When a randomly substituted solid solution of Zr₀.₇₅Nb₀.₂₅B₂ (No. 191) is calculated with r²SCAN, the ⟨dNN(Nb–B)⟩ is 2.51 Å and the ⟨dNN(Zr–B)⟩ is 2.53 Å.